Computed values

Sc3YO6 in Ia-3, cubic | GGA-PBEsol | unit cell volume: 993.6 Å³ | number of atoms in the cell: 80
Mo7Ta3 in C2/m, monoclinic | r²SCAN | conventional cell volume: 324.8 Å³ | number of formula units Z: 2
LiNbO2 in Cm | r²SCAN | unit cell volume: 236.4 Å³ | number of formula units Z: 6
TiMo2Al in Fm-3m | GGA-PBEsol | unit cell volume: 241.9 Å³ | number of atoms in the cell: 16
AuTh3 in Cmcm, orthorhombic | r2SCAN+rVV10 | volume of the conventional unit cell: 467.7 Å³ | number of atoms in the cell: 16
BiSbTe3 in P2/m | PBE+D3(BJ) | unit-cell volume (Z = 2): 326.5 Å³
Sn6Mn6Y in P6/mmm, hexagonal | SevenNet-l3i5 (machine-learned potential) | unit cell volume: 232.5 Å³ | number of formula units Z: 1
zinc-blende GaAs in F-43m, cubic | DFT-LDA | volume of the unit cell (8 atoms): 178.7 Å³ | volume per atom: 22.34 Å³